Zn2Mg2SeTe3 (R3m), +2% uniaxial strain along [11-20], other dimensions held by DFT-HSE06 → calculated energy gap 2.29 eV
Ca2Zn10Al (Pnnm) by DFT-r2SCAN → resistivity–mean free path product along the worst axis 25.1 ×10⁻¹⁶ Ω m²
Ba3Be3As2PH3 (R3), +2.4% biaxial strain in the (10-10) plane by LC-ωPBE → calculated energy gap 6.31 eV
CuTa2O6 (copper(II) tantalate) (C2/m) by DFT-r2SCAN → linear pressure coefficient of E_g -1.2 meV/GPa, calculated band-gap deformation potential dE_g/d ln V 0.15 eV, calculated V(∂E_g^dir/∂V) 0.05 eV, volume scaling exponent of the magnetic moment 0.08, bulk modulus −V(∂P/∂V) 125 GPa
Sc8PtCu2 (C2/m) by DFT-r2SCAN → stiffness coefficient c11 125 GPa, stiffness coefficient c12 49.4 GPa, stiffness coefficient c13 59.4 GPa, stiffness coefficient c22 134 GPa, stiffness coefficient c23 53.5 GPa, stiffness coefficient c33 132 GPa
NbRu6Al5 (Immm) by DFT-r2SCAN → ε″ (interband, 3 eV) 19, ε″ (interband, 5 eV) 8.6
36H-silicon carbide, -1.5% biaxial strain in the (0001) plane by DFT-HSE06 → electron band mass 0.51 mₑ [measured: unstrained SiC (α, wurtzite, P63mc): electron mass 0.6 m_e]
LiPdH(110) slab (P4/mmm), 21.4 Å film by DFT-r2SCAN → vertical distance between the film's topmost and bottommost nuclei 20.25 Å, min. internuclear distance 1.825 Å
SrFeCr2O8 (C2/m) by r2SCAN+U → hull distance 74 meV/atom, calculated density 3.56 g/cm³
NdIrGe2 (Immm) by DFT-r2SCAN → per-atom electron population of the occupied Ge(4p) states 2.7, occupied Ge 4p band center relative to the Fermi level -3.18 eV
Bi2NiZrO6 (P21/c) by r2SCAN+U → phonon contribution to the Helmholtz free energy (T = 50 K) 51 meV/atom, phonon contribution to the Helmholtz free energy (T = 100 K) 48 meV/atom, phonon contribution to the Helmholtz free energy (T = 200 K) 35 meV/atom, phonon contribution to the Helmholtz free energy (T = 298 K) 13 meV/atom, phonon contribution to the Helmholtz free energy (T = 600 K) -94 meV/atom, phonon contribution to the Helmholtz free energy (T = 1000 K) -292 meV/atom
CdMgO2 (P4/mmm) by DFT-HSE06 → min. optical phonon freq. at Γ (imag. as negative) 117.6 cm-1
LaCu2SbAs (P4/nmm), Mössbauer signal from 121Sb nuclei by DFT-r2SCAN → Sb isomer shift relative to InSb 2.05 mm/s, eQV_zz(Sb) -0.82 mm/s, antimony electric field gradient (V_zz) 1.87 ×10²¹ V/m², (V_xx − V_yy)/V_zz at the Sb site 0.00
Cu3TaTeSe2S (Cm) by DFT-r2SCAN → electron band mass 1.10 mₑ
glassy Si0.92Ca0.08O1.213N0.472 by r2SCAN+rVV10 (remark: a learned potential made the glass) → harmonic vibrational heat capacity per unit mass at 100 K 0.234 J g⁻¹ K⁻¹, harmonic vibrational heat capacity per unit mass at 150 K 0.384 J g⁻¹ K⁻¹, harmonic vibrational heat capacity per unit mass at 200 K 0.513 J g⁻¹ K⁻¹, harmonic vibrational heat capacity per unit mass at 250 K 0.623 J g⁻¹ K⁻¹, harmonic vibrational heat capacity per unit mass at 300 K 0.716 J g⁻¹ K⁻¹, harmonic vibrational heat capacity per unit mass at 400 K 0.858 J g⁻¹ K⁻¹
TmMgSn (I4/mmm), holes by r2SCAN+SOC (remark: The undoped crystal's own electrons and holes change the coefficient by 10 μV/K or more up to 10²⁰ per cm³ at 300 K, up to 10²¹ at 600 K and up to 10²¹ at 900 K, and the second set's often at heavier doping and lower temperature too. Those values hang on the overlap, and on giving electrons and holes the same relaxation time. r2SCAN can close a real gap. In the DFT code and without spin-orbit coupling, HSE06 gives these bands no gap) → thermopower S with 1e+18 carriers/cm³ at 600 K 4 uV/K, thermopower S with 1e+19 carriers/cm³ at 600 K 4 uV/K, thermopower S with 1e+20 carriers/cm³ at 600 K 4 uV/K, thermopower S with 1e+21 carriers/cm³ at 600 K 6 uV/K